First-principles data

Cd2PbSe2S2 (No. 42) by LAK → volume of the conventional unit cell 848.5 Å³, number of formula units Z 4, volume per atom 30.30 Å³
Mg3Sn2O5 (No. 139) by DFT (PBEsol) → volume of the conventional unit cell 277.6 Å³, number of formula units Z 2
In2AsSb2P5 (I-4m2) by DFT (r2SCAN) → volume of the conventional unit cell 489.4 Å³, number of formula units Z 2, volume per atom 24.47 Å³
TiSbS4 (No. 10) by r²SCAN+rVV10 → volume of the conventional unit cell 130.3 Å³, number of formula units Z 1
B11 TiAu by r²SCAN+D3 → volume of the conventional unit cell (Z = 2) 66.08 Å³
Ta2Nb2CN (P3m1) by r²SCAN+SOC → volume of the conventional unit cell (6 atoms) 82.32 Å³
BeZn4Te5 (No. 8) by r²SCAN-L → volume of the conventional unit cell 548.3 Å³, number of formula units Z 2, volume per atom 27.41 Å³
Rb2SnBr4Cl2 (No. 139) by DFT (r2SCAN) → volume of the conventional unit cell (18 atoms) 589.5 Å³
Ba4Pt (No. 221) by DFT (r2SCAN) (remark: doubtful) → volume of the conventional unit cell (Z = 1) 259.1 Å³
Na8Fe2O7 (No. 14) by r²SCAN+U → volume of the conventional unit cell 906.4 Å³, number of formula units Z 4
BaVCl6 (R-3) by GAM → volume of the conventional unit cell (hexagonal axes, Z = 3) 626.0 Å³
Na25ZrNb7O32 (No. 1) by DFT (r2SCAN) → volume of the conventional unit cell (65 atoms) 792.4 Å³, volume per atom 12.19 Å³
Zr8V (I4/mmm) by DFT (PBEsol) → volume of the conventional unit cell 378.7 Å³, number of formula units Z 2, volume per atom 21.04 Å³
PbSO3 (No. 62) by r²SCAN+rVV10 → volume of the conventional unit cell (Z = 4) 290.4 Å³
MnNi5P (P4/mmm) by DFT (r2SCAN) → volume of the conventional unit cell (Z = 1) 79.47 Å³
ordered In0.5Ga0.5N (No. 156) by GFN1-xTB (tight binding) → volume of the conventional unit cell (4 atoms) 59.92 Å³